DFT results

compound; symmetry; functional; remark; ΔE_f [eV per atom]; experimental value
La5Co2Zn2; Cmce; DFT-r2SCAN; -; -0.06; -
NbOCl3; P-421m; r2SCAN+rVV10; -; -1.98; NbOCl3 (P42/mnm): formation enthalpy = -1.84 eV/atom (298 K)
trigonal HfZrCN; P3m1, no. 156; DFT-r2SCAN; -; -1.55; -
rhombohedral titanium iron oxide TiFeO₃; R3̄c, no. 167; AM05; "not the ground state; doubtful: it includes the strain energy of another functional's geometry"; -2.05; TiFeO3 (R-3): formation enthalpy = -1246.4 kJ/mol, or -2.5836 eV/atom (298 K)
monoclinic lead hafnium bromide PbHfBr₆; C2/m, no. 12; r2SCAN+rVV10; -; -1.34; -
monoclinic tungsten aluminum oxide WAlO₄; C2/m, no. 12; DFT-PBEsol; -; -2.43; -
tetragonal Rb₅LiO₂Se; P4/mmm, no. 123; r2SCAN+rVV10; -; -1.29; -
Ti3NbGe2; Pmm2; DFT-r2SCAN; -; -0.66; -
Ba6Pt2Au; P-31m; PET-MAD-S 1.6 (machine-learned potential); -; -0.67; -
Sc2Ni9Zn; P4/mmm; DFT-r2SCAN; -; -0.28; -
tetragonal HfZrNi₂Cu₂In₂; P4̄m2, no. 115; DFT-r2SCAN; -; -0.36; -
Pb2Te5; P1; r2SCAN+rVV10; -; -0.18; -
ZrAuGa2; P4/mmm; DFT-r2SCAN; -; -0.56; -
cubic TeO₃; Im3̄, no. 204; r2SCAN+rVV10; -; -0.99; TeO3 (R-3c): formation enthalpy = -348 kJ/mol (298 K)
La2SnN2Se2; I4/mmm; DFT-r2SCAN; -; -1.43; -
rhombohedral molybdenum selenide Mo₃Se₄; R3̄, no. 148; DFT-r2SCAN; -; -0.60; -